ScIn(PO4)2 (I-4m2); r2SCAN meta-GGA (remark: signs depend on the cell's orientation); piezoelectric stress constant (e15) -0.26 C/m²; piezoelectric stress constant (e31) -0.02 C/m²
YAuSe2 (Pmn21); r²SCAN+rVV10 and r²SCAN (remark: signs depend on the cell's orientation); piezoelectric stress constant (e15) 0.21 C/m²; piezoelectric stress constant (e24) -1.26 C/m²; piezoelectric stress constant (e31) 0.51 C/m²; piezoelectric stress constant (e32) 0.08 C/m²; piezoelectric stress constant (e33) 0.22 C/m²
CaCo3(CO3)4 (P1); r²SCAN+U and HSE06 (remark: signs depend on the cell's orientation); piezoelectric stress constant (e21) -0.22 C/m²; piezoelectric stress constant (e22) 0.27 C/m²; piezoelectric stress constant (e23) -0.02 C/m²; piezoelectric stress constant (e24) -0.24 C/m²; piezoelectric stress constant (e25) 0.17 C/m²; piezoelectric stress constant (e26) 0.11 C/m²
ordered AgCd0.5Zn1.5GaS4 (P1); r2SCAN meta-GGA (remark: signs depend on the cell's orientation); piezoelectric stress constant (e11) 0.27 C/m²; piezoelectric stress constant (e12) -0.19 C/m²; piezoelectric stress constant (e13) -0.17 C/m²; piezoelectric stress constant (e14) 0.00 C/m²; piezoelectric stress constant (e15) -0.01 C/m²; piezoelectric stress constant (e16) 0.00 C/m²
SnSb2Se5 (P1); r²SCAN+rVV10 and r²SCAN (remark: signs depend on the cell's orientation); piezoelectric stress constant (e21) 0.03 C/m²; piezoelectric stress constant (e22) 0.09 C/m²; piezoelectric stress constant (e23) -0.09 C/m²; piezoelectric stress constant (e24) 0.18 C/m²; piezoelectric stress constant (e25) 0.11 C/m²; piezoelectric stress constant (e26) -0.09 C/m²
HfRhBi (F-43m); r2SCAN meta-GGA (remark: signs depend on the cell's orientation); piezoelectric stress constant (e14) -0.38 C/m²
Gd3Y13O24 (P1); r²SCAN and HSE06 (remark: signs depend on the cell's orientation); piezoelectric stress constant (e31) -0.02 C/m²; piezoelectric stress constant (e32) -0.02 C/m²; piezoelectric stress constant (e33) -0.03 C/m²; piezoelectric stress constant (e34) 0.01 C/m²; piezoelectric stress constant (e35) 0.00 C/m²; piezoelectric stress constant (e36) 0.00 C/m²
CaY4S7 (Cm); r2SCAN meta-GGA (remark: signs depend on the cell's orientation); piezoelectric stress constant (e11) -0.28 C/m²; piezoelectric stress constant (e12) 0.04 C/m²; piezoelectric stress constant (e13) -0.13 C/m²; piezoelectric stress constant (e15) -0.65 C/m²; piezoelectric stress constant (e24) -0.02 C/m²; piezoelectric stress constant (e26) 0.01 C/m²
FeTiTaO6 (P42nm); r²SCAN+U and HSE06 (remark: signs depend on the cell's orientation); piezoelectric stress constant (e15) 0.43 C/m²; piezoelectric stress constant (e31) 0.33 C/m²; piezoelectric stress constant (e33) 0.09 C/m²
BaSrMgWO6 (F-43m); r2SCAN meta-GGA (remark: signs depend on the cell's orientation); piezoelectric stress constant (e14) -0.43 C/m²
ZnHfN2 (P3m1); r2SCAN meta-GGA (remark: signs depend on the cell's orientation); piezoelectric stress constant (e15) 1.10 C/m²; piezoelectric stress constant (e22) -2.04 C/m²; piezoelectric stress constant (e31) 0.04 C/m²; piezoelectric stress constant (e33) -0.48 C/m²
BeZnSn2As4 (I-42m); r2SCAN meta-GGA (remark: signs depend on the cell's orientation); piezoelectric stress constant (e14) -0.07 C/m²; piezoelectric stress constant (e36) -0.03 C/m²
BaPbGeO4 (P212121); r2SCAN meta-GGA (remark: signs depend on the cell's orientation); piezoelectric stress constant (e14) 0.08 C/m²; piezoelectric stress constant (e25) 0.00 C/m²; piezoelectric stress constant (e36) 0.17 C/m²
β-GaO(OH); r2SCAN meta-GGA (remark: signs depend on the cell's orientation); piezoelectric stress constant (e15) -0.42 C/m²; piezoelectric stress constant (e24) 1.11 C/m²; piezoelectric stress constant (e31) -0.05 C/m²; piezoelectric stress constant (e32) 1.28 C/m²; piezoelectric stress constant (e33) 1.94 C/m²
TmAl3(BO3)4 (R32); r2SCAN meta-GGA (remark: signs depend on the cell's orientation); piezoelectric stress constant (e11) -0.90 C/m²; piezoelectric stress constant (e14) 0.32 C/m²
MnTiV2O6 (P1); r²SCAN+U and HSE06 (remark: signs depend on the cell's orientation); piezoelectric stress constant (e31) -0.37 C/m²; piezoelectric stress constant (e32) -0.31 C/m²; piezoelectric stress constant (e33) 0.06 C/m²; piezoelectric stress constant (e34) -0.14 C/m²; piezoelectric stress constant (e35) -0.01 C/m²; piezoelectric stress constant (e36) 0.06 C/m²